Computed values

Q: What does r²SCAN give for PdCuAg (Cmcm)?
A: The modulus of elasticity in shear is 43.3 GPa, the Young's modulus E is 118 GPa, the Poisson coefficient is 0.36, the density ρ is 10.5 g/cm^3, the K is 142 GPa and the universal elastic anisotropy index is 0.93.

Task: estimate the BLYP result for HfCo₂Cu (P4/mmm).
Answer: magnetic moment 0.18 μ_B/atom

Q: What does r²SCAN+rVV10 give for Ag2Cl13 (P-1) (remark: metallic, and in good metals electrons carry most of the heat)?
A: The K/G is 2.50, the longitudinal wave velocity is 2.65 km/s, the transverse sound velocity is 1.35 km/s, the mean sound velocity vm is 1.52 km/s, the Debye temp. is 152 K and the minimum lattice contribution to the thermal conductivity is 0.34 W m-1 K-1.

Q: What does r²SCAN + spin-orbit coupling give for TiCoRhGe (F-43m)?
A: The titanium orbital moment m_orb for S ∥ a is 0.006 μB, the cobalt orbital moment m_orb for S ∥ a is 0.039 μB and the rhodium orbital moment m_orb for S ∥ a is 0.008 μB.

Task: estimate the r²SCAN result for Cu₂AlBS₄ (I-4) (evaluated at temperature T = 600 K).
Answer: intragranular κ_lat along the a axis (grain size 100 nm) 1.8 W m-1 K-1, phonon thermal conductivity in the b direction inside one 100 nm grain 1.8 W m-1 K-1 and intragrain lattice thermal conductivity along c for a grain size of 100 nm 1.9 W m-1 K-1

Task: estimate the SOGGA11 result for Mg₂MnN₃ (P-1) (-3% strain along [001], no Poisson relaxation).
Answer: maximum atom-resolved spin moment 0.817 μB

Q: What does r²SCAN + spin-orbit coupling give for CoPt₂ (I4₁/amd)?
A: The orbital magnetic moment of cobalt with spins along c is 0.060 μB.

Task: estimate the r²SCAN result for the TiTa₅W₅B₂ (015) surface (Amm2).
Answer: surface formation energy 3.54 J/m^2

Q: What does r²SCAN+U give for a chemically disordered alloy of Ni₀.₆₂₅Mg₀.₃₇₅MoO₄ (P2/c)?
A: The atomic volume is 10.7 Å³/atom.

Q: What does r²SCAN + spin-orbit coupling give for electrons as charge carriers in ZnSb₂F₈ (C2/m)?
A: The (S²σ/τ)_max at T = 300 K subject to abs(S) ≥ 100 μV/K is 16 ×10¹⁰ W/(m K² s).

Task: estimate the r²SCAN+U and HSE06 result for GaZrMoO6 (P42nm).
Answer: ωLO,max 799 cm⁻¹

Task: estimate the GGA-PBEsol result for CdSb₂ (Pna2₁).
Answer: lowest Γ-point phonon frequency excluding acoustic modes (imaginary reported as negative) 29.43 cm⁻¹